Ca on Al's site next to a vacancy of Al in alpha-Al2O3 (R-3c) was studied in HSE06 (remark: Ca_Al–v_Al(+1) can rearrange into a lower defect; a lower state of Ca_Al–v_Al(+1) may be missing; Ca_Al–v_Al can rearrange into a lower defect), where its total magnetic moment in charge state +1 equals 3 μB.

Gd4Al4O11 (No. 6) was studied in r²SCAN, where its occupation n_5d per Gd atom equals 1.3, its occupied Gd 5d band center relative to the valence band maximum equals -5.66 eV, its occupation n_4f per Gd atom equals 7.1, its occupied Gd 4f band center relative to the valence band maximum equals -5.68 eV, its occupation n_3p per Al atom equals 0.8 and its occupied Al 3p band center relative to the valence band maximum equals -6.45 eV.

La8Cu7O19 (No. 15) was studied in r²SCAN, where its effective electron mass in the a direction equals 2.7 m₀ and its electron effective mass along b equals 8.1 m₀.

Within r2SCAN+rVV10, amorphous As5S45Te50 (remark: a learned potential made the glass) is found to have a density d of 4.35 g/cc.